First-principles data

MACE-MPA-0 (machine-learned potential) run on Pd3Pt2NiSi2Ge (space group Pm) finished: cell volume (Z = 1) = 129.0 Å³
PET-MAD-S 1.6 (machine-learned potential) run on CdBe2Ge2 (space group P4/nmm) finished: cell volume = 154.6 Å³, number of atoms in the cell = 10, volume per atom = 15.46 Å³